{"formula": "triclinic In2Se3TeZn", "sg": "P1, no. 1", "case": "valence-band holes", "xc": "r2SCAN with spin–orbit coupling", "Seebeck coefficient at 600 K and a carrier concentration of 1e+18 cm⁻³ [uV/K]": 545, "Seebeck coefficient at 600 K and a carrier concentration of 1e+19 cm⁻³ [uV/K]": 351, "Seebeck coefficient at 600 K and a carrier concentration of 1e+20 cm⁻³ [uV/K]": 181, "Seebeck coefficient at 600 K and a carrier concentration of 1e+21 cm⁻³ [uV/K]": 81}